| formula | space group | functional | result |
|---|---|---|---|
| cubic Rb2PtI6 | - | DFT-PBE | unit cell volume (Z = 4) 1539 Å³ |
| LiAl(SO4)2 | P-4, No. 81 | hybrid DFT (HSE06) | cell volume 183.6 Å³; number of atoms in the cell 12 |
| chalcopyrite LiInSe2 | I-42d | DFT (r2SCAN) | unit cell volume 421.3 Å³; number of atoms in the cell 16; volume per atom 26.33 Å³ |
| VTa2 | I4/mmm, No. 139 | DFT (r2SCAN) | cell volume 99.05 Å³; number of atoms in the cell 6 |